InKTe2 (I4/mcm); r2SCAN+rVV10; magnetic moment per formula unit 0.00 μB
AuKS (Cmcm); rev-vdW-DF2; total magnetic moment 0.00 μB/formula unit
F2V (P21212); r2SCAN+U+rVV10 (remark: the magnetic order is undecided); magnetic moment per formula unit 0.00 μB
half-Heusler CuMgSn; DFT-r2SCAN; magnetic moment 0.00 μB/formula unit
Ge3Se4 (P-3); DFT-r2SCAN; total magnetic moment 0.00 μB per formula unit
anti-ThCr2Si2-type BiCe2O2 (I4/mmm); revPBE+D3(BJ) (remark: other calculations of this phase find no net moment); total spin moment per formula unit 2.01 μB
Ag2BaMg2 (P4/nmm); DFT-PBE; magnetic moment per formula unit 0.00 μB
Cs2Cu2GeO6Ti (Cm); r2SCAN+rVV10; magnetic moment per formula unit 0.00 μB
HfN2Zn (P3m1); DFT-HSE06; net magnetic moment per f.u. 0.00 μ_B
ScFePd6 (Fm-3m); DFT-r2SCAN; total magnetic moment 4.25 μB per formula unit
CoPd3 (P63/mmc); DFT-PBEsol; total magnetic moment per formula unit 3.11 μB
Ni2O5Ti (P-1); r2SCAN+U; net moment 0.00 μB/formula unit
CoO2 (R-3m); HSE06+D3(BJ) (remark: other calculations of this phase find no net moment); magnetic moment 1.00 μB per formula unit
FO2RbS (P21/m); r2SCAN+rVV10; magnetic moment 0.00 μB per formula unit
ScZrRuCo (P4mm); DFT-PBEsol (remark: doubtful); magnetic moment 0.16 μB/formula unit
Ni3GeTe2 (P63/mmc); r2SCAN+rVV10; magnetic moment 0.00 μB/formula unit